Computed values

Na2AgCl3 (I4/mmm)
functional: r2SCAN
unit-cell volume (Z = 2): 258.7 Å³

CuPt-ordered InGaAs2
functional: PBE+D3(BJ)
unit-cell volume (hexagonal axes): 308.9 Å³
number of formula units Z: 3

Ti3Sb2Te (P6_3/mmc)
functional: r2SCAN
unit-cell volume (Z = 2): 268.4 Å³

SrLi2Te2 (I4/mmm)
functional: LDA
unit-cell volume: 251.9 Å³
number of atoms in the cell: 10

TiV2W (P4/mmm)
functional: r2SCAN
unit-cell volume (4 atoms): 59.56 Å³

tetrachloromethane (I-42m)
functional: HSE06+D3
unit-cell volume (Z = 2): 282.4 Å³

Hg2Zn3S5 (R3m)
functional: SevenNet-l3i5 (machine-learned potential)
unit-cell volume (hexagonal axes): 684.7 Å³
number of formula units Z: 3

MgZr2In (Fmmm)
functional: PBEsol
unit-cell volume: 337.8 Å³
number of atoms in the cell: 16

BaZnMoF7 (P2_1/c)
functional: r2SCAN
unit-cell volume (40 atoms): 557.2 Å³

BaCa2Pt (Cmcm)
functional: r2SCAN+rVV10
unit-cell volume: 552.8 Å³
number of atoms in the cell: 16
volume per atom: 34.55 Å³

magnesium sulphide (F-43m)
functional: PBE
unit-cell volume (8 atoms): 184.4 Å³

GeSi7C2 (R3m)
functional: GFN1-xTB (tight binding)
unit-cell volume (hexagonal axes): 537.5 Å³
number of atoms in the cell: 30

Co3Si (P63/mmc)
functional: HISS
unit-cell volume (Z = 2): 78.20 Å³

SbCu (P6_3/mmc)
functional: PBEsol
unit-cell volume: 75.38 Å³
number of atoms in the cell: 4

Bi2Ga2AlSb5 (R3m)
functional: r2SCAN
unit-cell volume (hexagonal axes, 30 atoms): 1034 Å³
volume per atom: 34.45 Å³

AlTaN2O (Fmmm)
functional: MACE-MPA-0 (machine-learned potential)
unit-cell volume (40 atoms): 471.8 Å³

LiBaCa9Al (I-4m2)
functional: r2SCAN
unit-cell volume (Z = 2): 950.2 Å³

NbNi3 (Pm-3n)
functional: MS1
unit-cell volume (Z = 2): 97.34 Å³

Ru3Ir2Co5 (P3m1)
functional: PBEsol
unit-cell volume: 122.3 Å³
number of formula units Z: 1

YZr2Ni2 (I4/mmm)
functional: HSE06
unit-cell volume (10 atoms): 199.6 Å³
volume per atom: 19.96 Å³

TlNi2SbO6 (R3)
functional: r2SCAN+U
unit-cell volume (hexagonal axes, Z = 3): 343.2 Å³
volume per atom: 11.44 Å³

Ti8Si5Ge3 (Pm)
functional: MACE-MPA-0 (machine-learned potential)
unit-cell volume: 242.9 Å³
number of formula units Z: 1

SrCu2BS4 (I-42m)
functional: r2SCAN
unit-cell volume: 280.3 Å³
number of formula units Z: 2

Li2Tl2SSe3 (C2)
functional: HSEsol
unit-cell volume: 406.8 Å³
number of atoms in the cell: 16

D022 niobium trialuminide
functional: HSEsol
unit-cell volume (8 atoms): 123.9 Å³
volume per atom: 15.49 Å³

TlZnVO4 (Cc)
functional: r2SCAN
unit-cell volume: 467.0 Å³
number of atoms in the cell: 28

Hf2Ru5ZnB2 (P4/mbm)
functional: r2SCAN
unit-cell volume: 263.0 Å³
number of formula units Z: 2

Fe5O8 (C2/m)
functional: PBEsol
unit-cell volume: 245.1 Å³
number of atoms in the cell: 26

cubic caesium antimonide (Fm-3m)
functional: r2SCAN+rVV10
unit-cell volume (16 atoms): 749.6 Å³

Ba3Al3CdAu4 (Cm)
functional: PET-MAD-S 1.6 (machine-learned potential)
unit-cell volume: 555.3 Å³
number of formula units Z: 2
volume per atom: 25.24 Å³

Th2Ge3Sb (Cmmm)
functional: r2SCAN
unit-cell volume: 294.6 Å³
number of formula units Z: 2

TlInSeBr6 (I-4)
functional: PET-MAD-S 1.6 (machine-learned potential)
unit-cell volume: 568.3 Å³
number of atoms in the cell: 18